Computed values

Compound & Space group & Method & Result \\
\hline
Rb2OsCl6 & I4/mmm & r2SCAN+rVV10 & unit-cell volume 476.5 Å³; number of atoms in the cell 18 \\
Ta2S5 & C2/m & r2SCAN meta-GGA & unit-cell volume 634.5 Å³; number of atoms in the cell 28 \\
Rb4Ag2PbBi & Amm2 & r2SCAN+rVV10 & unit-cell volume (Z = 2) 622.4 Å³ \\
YScPd₂Ga₂ & P3̄m1 & r2SCAN meta-GGA & unit-cell volume 111.8 Å³; number of formula units Z 1; volume per atom 18.63 Å³ \\
NaLiTa₂S₆ & R32 & DFT (PBEsol) & unit-cell volume (hexagonal axes) 594.1 Å³; number of formula units Z 3 \\
YbScRh₂Te₂ & P4̄m2 & DFT (PBEsol) & unit-cell volume 125.8 Å³; number of formula units Z 1; volume per atom 20.96 Å³ \\
Mn₃PtNi₈ & P4/mmm & PET-OMat-S (machine-learned potential) & unit-cell volume 140.5 Å³; number of atoms in the cell 12 \\
K₉Fe₂S₇ & P2₁3 & r2SCAN+rVV10 & unit-cell volume 1976 Å³; number of atoms in the cell 72 \\
alpha-NaFeO2-type KBiSe₂ & - & B3LYP & unit-cell volume (hexagonal axes) 383.8 Å³; number of formula units Z 3 \\
CoCu3Al4 & P4/mmm & MACE-MPA-0 (machine-learned potential) & unit-cell volume 101.5 Å³; number of formula units Z 1 \\
CuHf₂Sb₃ & P4̄m2 & vdW-DF-cx & unit-cell volume (Z = 1) 129.4 Å³ \\
LaGeSn & I4̄m2 & MACE-MPA-0 (machine-learned potential) & unit-cell volume 330.7 Å³; number of atoms in the cell 12 \\
Pd4Se3S5 & P3m1 & DFT-LDA & unit-cell volume (12 atoms) 206.4 Å³ \\
CaYCu & I4mm & r2SCAN meta-GGA & unit-cell volume 161.3 Å³; number of atoms in the cell 6 \\
Mn₃Ge & P6₃/mmc & AM05 & unit-cell volume 91.62 Å³; number of formula units Z 2 \\
MnCo & Pm3̄m & vdW-DF-cx & unit-cell volume 22.47 Å³; number of atoms in the cell 2 \\
rock-salt ZrS & Fm-3m & DFT (PBEsol) & unit-cell volume (Z = 4) 137.6 Å³ \\
BaHgS₂ & Pmc2₁ & r2SCAN+rVV10 & unit-cell volume (16 atoms) 444.5 Å³; volume per atom 27.78 Å³ \\
LiLaInGa₅ & P4/mmm & PET-OMat-S (machine-learned potential) & unit-cell volume (8 atoms) 167.8 Å³ \\
C16H36N4NiO4P2S4 & P-1 & r2SCAN+rVV10 & unit-cell volume (67 atoms) 655.9 Å³ \\
Dy2RuGa6 & Fm-3m & rev-vdW-DF2 & unit-cell volume (36 atoms) 662.4 Å³ \\
α-zinc pyrovanadate & - & r2SCAN meta-GGA & unit-cell volume 579.5 Å³; number of formula units Z 4 \\
ZnSnCl₆ & R3̄ & PET-MAD-S 1.6 (machine-learned potential) & unit-cell volume (hexagonal axes, Z = 3) 549.1 Å³ \\
MgTaPt₂ & P4/mmm & MS-PBEl & unit-cell volume 62.86 Å³; number of atoms in the cell 4 \\